KNa4CuO2Se in P4/mmm / HSEsol / computed E_gap: 2.7 eV
CsScP2Se2S5 in C2 / r2SCAN+rVV10 / effective hole mass m_h along the reciprocal axis a*: 1.4 m0 / effective hole mass parallel to b: 1.7 m0 / m_h* (∥ c): 2.5 m0
Fm-3m Mg2Ge(110) on P213 RuSi(110) / r2SCAN+rVV10 with HSE06 band edges / valence-band offset (film minus the substrate): -0.372 eV / conduction-band offset (film minus the substrate): -0.647 eV
Ta5Nb4 in I4/mmm / LDA (remark: doubtful: it includes the strain energy of another functional's geometry) / enthalpy of formation: 0.0 eV per atom
Zr2Ag in I4/mmm, on the r2SCAN structure / RPA (remark: from hcp Zr) / enthalpy of formation: -0.1 eV per atom
Zr6FeBi2 in P-62m / r2SCAN / incompressibility: 104 GPa
indium orthovanadate in Pnc2, at 600 K / r2SCAN / ω at 50% κ_ph accumulation: 73 cm⁻¹ / ω at 90% κ_ph accumulation: 357 cm⁻¹
Ir3Si4 in C2/m / r2SCAN / avg. 1NN shell distance (Ir site): 2.626 Å
Ni9ZnSi2 in P4/mmm / PBEsol+DMFT / largest screened d-shell local moment in the paramagnetic phase: 0.201 Bohr magnetons / max. instantaneous d moment: 1.006 Bohr magnetons
SrAl2SiO3N2 in P212121, holes / HSE06 with spin–orbit coupling (remark: The holes are so heavy that they may hop rather than move in bands, which the calculation assumes) / peak τ-scaled power factor σS²/τ at 300 K: 6.9 ×10¹⁰ W/(m K² s) / peak τ-scaled power factor σS²/τ at 600 K: 9.2 ×10¹⁰ W/(m K² s) / peak τ-scaled power factor σS²/τ at 900 K: 9.6 ×10¹⁰ W/(m K² s)
ZnPtH6 in R-3 / SevenNet-l3i5 (machine-learned potential) / single-crystal elastic constant C44: 19.52 GPa / Poisson's ratio from the Hill-averaged bulk and shear moduli: 0.291 / longitudinal sound speed in the polycrystalline material: 3.116 km/s / S-wave velocity of the polycrystalline material: 1.692 km/s / Debye temperature Θ_D from the average sound velocity: 260.1 K
Sr2ZnO3 in C2/c / r2SCAN / elastic constant C46: -4.8 GPa